DFT results

We ran hybrid DFT (HSE06) on Hg$_2$Zn$_5$Se$_2$Te$_5$ in P1, #1 and found that its calculated maximum gap around the Fermi energy is 1.142 eV and its calculated electronic gap between occupied and empty levels is 1.142 eV. We ran WC on stannite-type CZGSe and found that its calculated maximum gap around the Fermi energy is 0.274 eV and its calculated electronic gap between occupied and empty levels is 0.000 eV. In experiments on Cu2ZnGeSe4 (tetragonal), the band gap is 1.63 eV. We ran evGW0@r2SCAN on Cs substituting for K (site 1 of 2) in RbK2BiI6 in R3 (1 in 8) and found that its calculated maximum gap around the Fermi energy is 5.221 eV and its calculated electronic gap between occupied and empty levels is 5.221 eV. We ran hybrid DFT (HSE06) on a $\mathrm{V_{F}}^{0}$ center in Rb$_2$CdNiF$_6$ in Fm-3m, #225 (simulation box of 30 atoms) (remark: not the ground state) and found that its calculated maximum gap around the Fermi energy is 2.658 eV, its calculated electronic gap between occupied and empty levels is 1.110 eV, its net spin magnetization integrated over the cell is 5 μB and its largest local spin magnetic moment μ$_{spin}$ is 1.792 μB. We ran DD-r2SCANH on Gd$_3$InO$_6$ in R-3, #148 and found that its calculated maximum gap around the Fermi energy is 5.689 eV, its calculated electronic gap between occupied and empty levels is 5.689 eV and its largest local spin magnetic moment μ$_{spin}$ is 6.942 μB. We ran rev-vdW-DF2 on As substituting for P (site 2 of 2) in α-P3N5 in C2/c (16.7% As) and found that its calculated maximum gap around the Fermi energy is 3.538 eV and its calculated electronic gap between occupied and empty levels is 3.538 eV. When P3N5 (amorphous) is measured, the optical gap is 5.1 eV (film, approximate value). When aluminium niobate (AlNbO$_4$) in P2, #3 is calculated with DSH, the calculated maximum gap around the Fermi energy is 7.094 eV and the calculated electronic gap between occupied and empty levels is 7.094 eV. When a $\mathrm{V_{O}}^{0}$ center (5-fold site) in Ba$_6$HfO$_8$ in Fm-3m, #225 (simulation box of 30 atoms) is calculated with hybrid DFT (HSE06), the calculated maximum gap around the Fermi energy is 2.770 eV and the calculated electronic gap between occupied and empty levels is 0.348 eV. When vanadium replacing Al in Rh2O3(II)-type aluminum oxide (1 out of 16) is calculated with DFT (PBEsol) (remark: doubtful), the calculated maximum gap around the Fermi energy is 2.747 eV. Experiment gives undoped Al2O3 (α, R-3c) a band gap of 8.7 eV (single crystal). We ran DD-RSH-CAM on a $\mathrm{Fe_{Sn}}$ center in pyrochlore lanthanum stannate (1 out of 8) (remark: doubtful) and found that its calculated maximum gap around the Fermi energy is 3.105 eV. In the lab, undoped La2Sn2O7 (cubic, Fd-3m) shows an optical gap of 3.93 eV (hydrothermal powder, 13 nm crystallites, from absorption edge, UV-vis diffuse reflectance). We ran hybrid DFT (HSE06) on a $\mathrm{V_{Mg}}^{0}$ center in Mg$_4$HfSnO$_8$ in F-43m, #216 (simulation box of 28 atoms) and found that its calculated maximum gap around the Fermi energy is 2.076 eV, its calculated electronic gap between occupied and empty levels is 1.375 eV, its net spin magnetization integrated over the cell is 2 μB and its largest local spin magnetic moment μ$_{spin}$ is 0.488 μB. We ran rMS-RPBEl on a $\mathrm{Hg_{Rb}}^{0}$ center in Rb$_2$PdHg$_2$Cl$_8$ in C2/m, #12 (simulation box of 26 atoms) (remark: doubtful) and found that its calculated maximum gap around the Fermi energy is 0.929 eV.